formula	space group	case	theory	remark	result	measured
Na4O7P2	No. 19	-	r2SCAN	-	single-crystal elastic constant C11 83.0 GPa; single-crystal elastic constant C12 37.7 GPa; single-crystal elastic constant C13 15.2 GPa; single-crystal elastic constant C22 102 GPa; single-crystal elastic constant C23 26.7 GPa; single-crystal elastic constant C33 110 GPa	-
AgAl2Zn	No. 10	-	r2SCAN	-	mean Bader charge on silver atoms -0.99 e; mean Bader charge on zinc atoms -0.46 e; mean Bader charge on aluminum atoms 0.73 e	-
Na3NbO8	No. 121	-	MACE-MPA-0 (machine-learned potential)	-	frequency of the lowest Γ-point optical mode (negative values denote imaginary frequencies) -33.09 cm⁻¹	-
quartz-type aluminium arsenate	-	-	r2SCAN	-	crystallographic density Dx 3.33 g/cm3; energy relative to competing phases -91 meV per atom; cohesive energy of the solid 5.15 eV/atom	density 3.32 g/cm³ (alarsite)
orthorhombic yttrium orthoferrite	-	Fe and Y on each other's sites, charge: 0	r2SCAN+U	-	antisite pair formation energy (nearby sites) 2.59 eV	-
YMg3Pt4Sb4	P-43m	-	HSE06	-	calculated bandgap 0.00 eV	-
CuMgNdSe3	No. 11	-	r2SCAN	4f levels left out	energy above the hull (EAH) 12 meV per atom; crystallographic density Dx 5.80 g/cm3	-
amorphous Ta37La36Hf27 oxide	-	-	r2SCAN+rVV10	a learned potential made the glass	mass density ρm 7.74 g/cm3	-
YOF	Pnma	at 600 K	r2SCAN	-	median mean free path of heat-carrying phonons 8.4 nm; median group velocity of heat-carrying phonons 3.4 km s⁻¹; τ_median of heat-conducting phonons 2.1 ps	-
CdZnO2	Cm	-	r2SCAN	-	calculated direct band gap 0.49 eV	-
I2SSr2	No. 166	-	PBEsol+D3(BJ)	-	volume per atom 33.7 Å³ per atom	-
Pnma PtSi(101) on Pm-3m SrTiO3(110)	-	-	r2SCAN+rVV10	this method failed a lab check: work of separation	ideal work of separation 1.08 J m-2	-
Cl4F3In5	No. 12	-	r2SCAN+rVV10	-	calculated bandgap 2.02 eV	-
IrPTe	No. 198	-	r2SCAN+SOC	The undoped crystal's own electrons and holes change the coefficient by 10 μV/K or more up to 10¹⁸ per cm³ at 900 K, and the second set's often at heavier doping and lower temperature too. Those values hang on the gap, and on giving electrons and holes the same relaxation time. r2SCAN usually makes a gap too narrow. HSE06 gives these bands a gap of 1.45 eV	undoped Seebeck coefficient at 600 K in the density-of-states scattering model -246 uV/K; undoped Seebeck coefficient at 900 K in the density-of-states scattering model -235 uV/K	-
Ta3W	No. 10	-	r2SCAN	-	interband part of Im ε(ω) at a photon energy of 0.5 eV 74; interband part of Im ε(ω) at a photon energy of 0.75 eV 29; interband part of Im ε(ω) at a photon energy of 1 eV 14; interband part of Im ε(ω) at a photon energy of 1.25 eV 9.3; interband part of Im ε(ω) at a photon energy of 1.5 eV 9.3; interband part of Im ε(ω) at a photon energy of 2 eV 14	-
tetragonal BTO	No. 99	-	LDA	-	hole effective mass mh* harmonically averaged over directions 1.129 m₀	-
Al2As4Ba2Sr	No. 12	-	r2SCAN+rVV10 shifted to the HSE06 gap	-	calculated onset energy in excess of the band gap Eg 0.44 eV; photon energy hν at the 10 per micron onset of direct absorption 2.22 eV; absorption coefficient at 589 nm from direct transitions 6.4 per μm; ideal solar cell efficiency η (thickness L = 0.5 μm, direct absorption) 17.3 %	-
PdS2Ti	No. 187	-	LDA+SOC	-	volume per atom 16.6 Å³ per atom	-
CsCrP2Se6S	C2	-	r2SCAN+rVV10	-	mean Bader charge on cesium atoms 0.83 e; mean Bader charge on chromium atoms 1.27 e; mean Bader charge on phosphorus atoms 0.67 e; mean Bader charge on selenium atoms -0.47 e; mean Bader charge on sulfur atoms -0.60 e	-
KSbZn	No. 194	-	PBEsol	-	frequency of the lowest Γ-point optical mode (negative values denote imaginary frequencies) 37.78 cm⁻¹; average κL at room temperature 2.836 W m-1 K-1; phonon thermal conductivity along the c-axis at room temperature 0.785 W m-1 K-1; average κL at room temperature (isotopically pure) 2.889 W m-1 K-1	-
P63/mmc Zr(0001) on P-3m1 La2O3(0001)	-	-	r2SCAN+rVV10 with HSE06 band edges	this method failed a lab check: a barrier's change between two metals on one substrate	n-type barrier height 1.04 eV; p-type barrier height 4.23 eV	-
Ni2Al9	P21/c	-	r2SCAN	-	Ni 3d orbital occupancy per atom 8.9; normalized first moment of the occupied Ni 3d projected density of states about EF -3.17 eV; Al 3p orbital occupancy per atom 2.1; normalized first moment of the occupied Al 3p projected density of states about EF -4.48 eV	-
Cs3LaY2S6	C2/m	-	HSE06	-	calculated bandgap 3.16 eV	-
substitutional Sb on the Si site at the Sc3Si5(11-20)/Si(001) interface	-	1.12×10¹⁴/cm²	r2SCAN	the Fermi level reaches a band edge; an idealized interface; this method failed its lab check	dopant-induced shift of the electron Schottky barrier -0.03 eV	-